Calculated properties

HSE06 hybrid DFT gives Cl as an interstitial at the interface of NiGe(010) on Ge(001) (1.55×10¹⁴ per cm²) (remark: another sort of site lies lower; a nearly equal site gives another shift; a lone dopant may differ; an idealized interface; the same calculation in r2SCAN failed its lab check) an electron SBH of 0.66 eV and a valence-band Schottky barrier of 0.09 eV.
r2SCAN meta-GGA predicts that Li6ZnO4 [P42/nmc] has a shear modulus G of 65.8 GPa, a modulus of elasticity in tension of 160 GPa, a Poisson ratio of 0.22, a density of 2.92 g/cm^3, a bulk modulus B of 94.8 GPa and a Ranganathan–Ostoja-Starzewski anisotropy index of 0.01.
HSE06 hybrid DFT predicts that the (100) face of ZrNF (zirconium nitride fluoride) [P21/c] (terminated by F over Zr, from the bulk band edges) has a surface electron affinity of 2.99 eV.
MACE-MPA-0 (machine-learned potential) gives CaAgGa2Ge [I4mm] a volume per atom of 20.8 Å3/atom.
r2SCAN meta-GGA predicts that Er2Pd2In [P4/mbm] has an imaginary part of the interband dielectric function at 3 eV of 10 and an imaginary part of the interband dielectric function at 5 eV of 6.2.
HSEsol gives anti-ThCr2Si2-type Er2BiO2 [I4/mmm] a near-Fermi-level density of states (DOS, window half-width ≈ 0.2 eV) of 0.094 states/eV per atom, a spin polarization near the Fermi level of 0.02 % and a highest spin magnetic moment among all atomic sites of 2.963 μB.
r2SCAN meta-GGA gives La2Ru5Si4 [Fmmm] a C11 of 309 GPa, a C12 of 73.6 GPa, a C13 of 108 GPa, a C22 of 223 GPa, a C23 of 122 GPa and a C33 of 299 GPa.
r2SCAN meta-GGA gives Ba6Sr2Au [Fm-3m] a shear modulus G of 4.8 GPa, a modulus of elasticity in tension of 12.4 GPa, a Poisson ratio of 0.29, a density of 3.68 g/cm^3, a bulk modulus B of 9.9 GPa and a Ranganathan–Ostoja-Starzewski anisotropy index of 2.0.
r2SCAN meta-GGA predicts that Ba2MgAg7 [P-4m2] has a N(EF) of 0.42 per eV per atom.
r2SCAN meta-GGA gives Nb2PdAu [Cmmm] an E_form of -0.23 eV per atom.
r2SCAN+U gives Ag2CoScF7 [Imma] a ΔE_hull of 19 meV per atom and a density of 4.88 g/cm^3.
r2SCAN+rVV10 with HSE06 band edges gives monoclinic HfZrO4 (10-2) [ferroelectric hafnia (210)]/Mg3P2O8 (011) a VBO (film − the substrate) of 1.59 eV and a CBO (film − the substrate) of 0.0645 eV.